Simulation summary

| compound | space group | system | method | result |
|---|---|---|---|---|
| TiAuGa | F-43m | - | hybrid DFT (HSE06) | calculated Eg^dir 1.37 eV; calculated E_gap with SO coupling 0.90 eV; calculated lowest direct bandgap including spin-orbit interaction 1.21 eV |
| ZnMoN2 | P63mc | (10-11) surface, ending in Mo over Zn | DFT (r2SCAN) | E_vac − EF 4.1 eV |